Computed values

## orthorhombic dibarium pyrophosphate, at 300 K
DFT-r2SCAN results
median mean free path of heat-carrying phonons: 17 nm
median vg (heat carriers): 2.3 km s⁻¹
median lifetime of the phonons responsible for heat conduction: 6.3 ps